With r2SCAN+rVV10, we obtain for C10H22MgO2 [C2/c] an elastic constant (C44) of 8.1 GPa, an elastic constant (C55) of 9.4 GPa, an elastic constant (C66) of 6.4 GPa, an elastic constant (C15) of 4.2 GPa, an elastic constant (C25) of -4.3 GPa and an elastic constant (C35) of -5.6 GPa. With r²SCAN, we obtain for Mg2Ti2Ir3 [R-3m] an elastic constant (C11) of 255 GPa, an elastic constant (C12) of 107 GPa, an elastic constant (C13) of 89.9 GPa, an elastic constant (C33) of 187 GPa, an elastic constant (C44) of 54.3 GPa and an elastic constant (C14) of 14.5 GPa. Calculations on Rb2MoO2S2 [C2/c] with r2SCAN+rVV10 yield an elastic constant (C11) of 30.0 GPa, an elastic constant (C12) of 16.2 GPa, an elastic constant (C13) of 8.0 GPa, an elastic constant (C22) of 45.6 GPa, an elastic constant (C23) of 16.0 GPa and an elastic constant (C33) of 42.4 GPa. Calculations on SrNi2Si3 [Cmcm] with r²SCAN yield an elastic constant (C11) of 227 GPa, an elastic constant (C12) of 72.7 GPa, an elastic constant (C13) of 59.8 GPa, an elastic constant (C22) of 217 GPa, an elastic constant (C23) of 88.1 GPa and an elastic constant (C33) of 222 GPa. Calculations on NdNiIn4 [Cmcm] with r²SCAN yield an elastic constant (C11) of 123 GPa, an elastic constant (C12) of 42.6 GPa, an elastic constant (C13) of 63.7 GPa, an elastic constant (C22) of 125 GPa, an elastic constant (C23) of 53.3 GPa and an elastic constant (C33) of 106 GPa. With r2SCAN+rVV10, we obtain for Zn4(P2S6)3 [C2/m] an elastic constant (C46) of -1.7 GPa. Calculations on Mn2PtCu [I-4m2] with r²SCAN yield an elastic constant (C11) of 205 GPa, an elastic constant (C12) of 134 GPa, an elastic constant (C13) of 109 GPa, an elastic constant (C33) of 199 GPa, an elastic constant (C44) of 96.3 GPa and an elastic constant (C66) of 107 GPa. Calculations on Ti8MnAl2 [Immm] with r²SCAN yield an elastic constant (C44) of 48.4 GPa, an elastic constant (C55) of 75.2 GPa and an elastic constant (C66) of 57.4 GPa. Calculations on MnTiVSe4 [Cm] with r2SCAN+U and PBEsol+U yield an elastic constant (C46) of -2.7 GPa. With r2SCAN+rVV10 and r2SCAN, we obtain for C12H6N4O2Zn [Pc] an elastic constant (C44) of 12.3 GPa, an elastic constant (C55) of 9.2 GPa, an elastic constant (C66) of 18.3 GPa, an elastic constant (C15) of -4.8 GPa, an elastic constant (C25) of -12.5 GPa and an elastic constant (C35) of -8.3 GPa. With r2SCAN+rVV10, we obtain for LaBiIn2Te4 [P2/m] an elastic constant (C46) of 17.3 GPa. Calculations on MnCrF5 [C2/c] with r2SCAN+U yield an elastic constant (C46) of -3.1 GPa. Calculations on Ba2Ir2In3Sn [Cm] with r²SCAN yield an elastic constant (C11) of 56.3 GPa, an elastic constant (C12) of 34.4 GPa, an elastic constant (C13) of 32.7 GPa, an elastic constant (C22) of 117 GPa, an elastic constant (C23) of 66.4 GPa and an elastic constant (C33) of 102 GPa. With r²SCAN, we obtain for Hf2Ni9Ge [P4/mmm] an elastic constant (C11) of 301 GPa, an elastic constant (C12) of 150 GPa, an elastic constant (C13) of 159 GPa, an elastic constant (C33) of 292 GPa, an elastic constant (C44) of 124 GPa and an elastic constant (C66) of 114 GPa. Calculations on MgCr2V2S8 [Imm2] with r²SCAN yield an elastic constant (C44) of 37.1 GPa, an elastic constant (C55) of 20.2 GPa and an elastic constant (C66) of 18.9 GPa. Calculations on TiCu2Ga3 [Cmmm] with r²SCAN yield an elastic constant (C11) of 204 GPa, an elastic constant (C12) of 94.9 GPa, an elastic constant (C13) of 80.4 GPa, an elastic constant (C22) of 183 GPa, an elastic constant (C23) of 89.1 GPa and an elastic constant (C33) of 212 GPa. Calculations on Ni3Rh2Pt4 [C2/m] with r²SCAN yield an elastic constant (C44) of 131 GPa, an elastic constant (C55) of 113 GPa, an elastic constant (C66) of 136 GPa, an elastic constant (C15) of 5.4 GPa, an elastic constant (C25) of 4.9 GPa and an elastic constant (C35) of -1.3 GPa. With r²SCAN, we obtain for BaRhO3 [P63/mmc] (remark: elastically unstable) an elastic constant (C11) of 142 GPa, an elastic constant (C12) of 69.8 GPa, an elastic constant (C13) of 42.8 GPa, an elastic constant (C33) of 232 GPa and an elastic constant (C44) of -2.3 GPa. Calculations on CsNa3P4O12·4H2O [Imm2] with r²SCAN yield an elastic constant (C44) of 13.3 GPa, an elastic constant (C55) of 17.2 GPa and an elastic constant (C66) of 19.8 GPa. Calculations on CuMn3Cr8S16 [R3m] with r²SCAN yield an elastic constant (C11) of 140 GPa, an elastic constant (C12) of 70.4 GPa, an elastic constant (C13) of 65.9 GPa, an elastic constant (C33) of 143 GPa, an elastic constant (C44) of 30.9 GPa and an elastic constant (C14) of -4.0 GPa. With r²SCAN, we obtain for BaZn2Al2 [I4/mmm] an elastic constant (C11) of 101 GPa, an elastic constant (C12) of 15.2 GPa, an elastic constant (C13) of 37.8 GPa, an elastic constant (C33) of 82.1 GPa, an elastic constant (C44) of 31.8 GPa and an elastic constant (C66) of 26.5 GPa. With r²SCAN, we obtain for Sc4CoGa3 [P4/mmm] an elastic constant (C11) of 137 GPa, an elastic constant (C12) of 59.6 GPa, an elastic constant (C13) of 73.1 GPa, an elastic constant (C33) of 109 GPa, an elastic constant (C44) of 74.9 GPa and an elastic constant (C66) of 76.8 GPa. With r²SCAN, we obtain for LaTiTaO6 [C2] an elastic constant (C44) of 76.5 GPa, an elastic constant (C55) of 73.7 GPa, an elastic constant (C66) of 36.2 GPa, an elastic constant (C15) of -31.2 GPa, an elastic constant (C25) of -17.8 GPa and an elastic constant (C35) of -46.6 GPa. With r²SCAN, we obtain for Sc6Pt5Ag [Immm] an elastic constant (C11) of 202 GPa, an elastic constant (C12) of 117 GPa, an elastic constant (C13) of 98.8 GPa, an elastic constant (C22) of 180 GPa, an elastic constant (C23) of 120 GPa and an elastic constant (C33) of 196 GPa.